First-principles data

DFT (r2SCAN) gives Pt$_2$MgLi$_2$Si$_2$ (R-3m, #166) a cell volume V (hexagonal axes, Z = 3) of 317.1 Å³ and a volume per atom of 15.10 Å³.